Simulation summary

## Heusler Pd2MnSb (Fm-3m)
r²SCAN results
DOS at the Fermi level: 0.32 per eV per atom

## Ti<sub>3</sub>Au<sub>2</sub>Ga (P4/mmm)
r²SCAN results
DOS at the Fermi level: 0.56 per eV per atom

## MoP (Pnma)
r²SCAN results
DOS at the Fermi level: 0.47 per eV per atom

## Sn<sub>2</sub>SbSe (P4/mmm)
r2SCAN+rVV10 results
DOS at the Fermi level: 0.40 per eV per atom